Calculated properties

| Formula | Symmetry | Method | Result |
|---|---|---|---|
| Tl2Hg3S4 | C2/c | r2SCAN+rVV10 | density 8.07 g/cm³; energy above competing phases 24 meV/atom; cohesive energy 2.42 eV/atom |
| monoclinic B2S2O9 | C2 | HSE06 hybrid DFT | calculated least direct gap 9.26 eV |